Calculated properties

AgGaTe2 in P-4m2, no. 115, Pb substitutional on Ag, 1 in 8 by PBEsol → energy of substitution 0.82 eV
TaMoN in P4/nmm, Sb substituting for Mo, 1 in 8 by rev-vdW-DF2 (remark: doubtful: it includes the strain energy of another functional's geometry) → energy of substitution 3.46 eV
Cu2SnTe3 in Cm, no. 8, Si substitutional on Cu, 1 in 10 by HSE06 → energy of substitution 2.54 eV
Mn2Ni5Ge in Pbam, no. 55, Zn substitutional on Ni (site 3 of 3), 1 in 20 by r2SCAN+rVV10 (remark: doubtful: it includes the strain energy of another functional's geometry) → energy of substitution 0.25 eV
Ni3V2O8 in Cmce, Al substituting for V, 1 in 4 by r²SCAN → energy of substitution 2.14 eV
β-MoB2 in R-3m, no. 166, Ru substitutional on Mo, 1 in 8 by MACE-MPA-0 (machine-learned potential) → energy of substitution 0.89 eV
TiSn2S2Se4 in P-3m1, no. 164, Cl substitutional on Se (next to 3 Ti), 1 in 16 by r2SCAN+rVV10 (remark: doubtful) → energy of substitution -1.00 eV
Ag2SiTe3 in Cm, Au substituting for Ag, 1 in 12 by PBEsol → energy of substitution 0.20 eV
AgVO3 in C2/c, Ta substituting for V, 1 in 8 by r2SCAN+rVV10 (remark: doubtful: it includes the strain energy of another functional's geometry) → energy of substitution -1.00 eV
Pb6S5Se in P-3m1, no. 164, N substitutional on S (site 2 of 3), 1 in 15 by N12 (remark: doubtful: it includes the strain energy of another functional's geometry) → energy of substitution 3.73 eV
SnGe11 in P-4m2, no. 115, P substitutional on Ge (site 1 of 6), 1 in 44 by r2SCAN+D3(BJ)-ATM (remark: doubtful: it includes the strain energy of another functional's geometry) → energy of substitution 0.51 eV
cubic BaZrO3 in Pm-3m, Ce substituting for Zr, 1 in 7 by PET-OMat-S (machine-learned potential) → energy of substitution 0.93 eV
Fe2PtNi in I4/mmm, no. 139, Al substitutional on Fe, 1 in 16 by N12 (remark: doubtful: it includes the strain energy of another functional's geometry) → energy of substitution -1.43 eV
PtPdAgGa in P4mm, no. 99, Al substitutional on Ga, 1 in 8 by PBEsol → energy of substitution -0.80 eV
NiCuIn3 in P3m1, no. 156, Ge substitutional on In (next to 3 Cu, 6 In and 2 Ni), 1 in 18 by PBEsol → energy of substitution 0.38 eV
FeGa3 in P4_2/mnm, no. 136, Be substitutional on Ga (2-fold site), 1 in 24 by r²SCAN (remark: doubtful: it includes the strain energy of another functional's geometry) → energy of substitution 1.13 eV
La2FeAlO6 in C2/m, no. 12, Ge substitutional on Al, 1 in 4 by PBEsol (remark: not the ground state) → energy of substitution 3.54 eV
Y4CuSn8 in Pmm2, no. 25, Lu substitutional on Y (site 2 of 4), 1 in 8 by PET-OMAD-S (machine-learned potential) → energy of substitution 0.38 eV
Ca3Pt8In in R3m, no. 160, Zn substitutional on In, 1 in 4 by PET-OMAD-S (machine-learned potential) → energy of substitution 0.66 eV
Au12Ge in Im-3, no. 204, Cu substitutional on Au, 1 in 24 by r²SCAN → energy of substitution -0.01 eV
Bi3InSe6 in Cm, no. 8, Ge substitutional on Bi (site 1 of 3), 1 in 9 by r2SCAN+D3(BJ) → energy of substitution 0.93 eV
ordered ScAs0.5Sb0.5 in P6_3/mmc, no. 194, Te substitutional on Sb, 1 in 8 by PBEsol → energy of substitution -0.98 eV
ordered Ga0.25Al0.75Sb in Amm2, no. 38, Te substitutional on Sb (next to 4 Al), 1 in 16 by WC (remark: doubtful: it includes the strain energy of another functional's geometry) → energy of substitution 0.43 eV
Ag2ZnSiO4 in Pc, no. 7, Au substitutional on Zn, 1 in 4 by PBEsol → energy of substitution 3.97 eV
PdGeSe3 in C2/m, Cl substituting for Se (site 1 of 3), 1 in 18 by PBEsol (remark: doubtful: it includes the strain energy of another functional's geometry) → energy of substitution 0.05 eV
CdZn5Se6 in C222, no. 21, Fe substitutional on Zn (site 1 of 3), 1 in 10 by r²SCAN → energy of substitution 1.19 eV
InGa2AlAs4 in P-42m, Sn substituting for In, 1 in 4 by SevenNet-l3i5 (machine-learned potential) → energy of substitution 0.45 eV
Cr23C6 in Fm-3m, no. 225, Cl substitutional on C, 1 in 6 by HSE06 → energy of substitution 3.96 eV
Mg2In9Sn in P4/mmm, no. 123, Al substitutional on Mg, 1 in 4 by HSE06 → energy of substitution 0.74 eV
ordered AlAs0.75Sb0.25 in Amm2, no. 38, P substitutional on Sb, 1 in 4 by PBEsol → energy of substitution -1.01 eV
TaNbW2Co8 in P3m1, no. 156, Fe substitutional on Co (site 2 of 4), 1 in 24 by PBEsol (remark: doubtful: the cells may be in different spin or electronic states, so their differences needn't come from the stated change) → energy of substitution -0.10 eV
Ca2Rh4NiB4 in Fmmm, no. 69, Co substitutional on Rh (site 1 of 2), 1 in 12 by SOGGA (remark: doubtful: it includes the strain energy of another functional's geometry) → energy of substitution 0.77 eV